Computed values

Q: What does r²SCAN+rVV10 give for Sr₄CeTh₃P₈ in R-3m?
A: The minimum Ce–P interatomic distance is 2.88 angstrom, the minimum Th–P interatomic distance is 2.91 angstrom and the minimum Sr–P interatomic distance is 3.11 angstrom.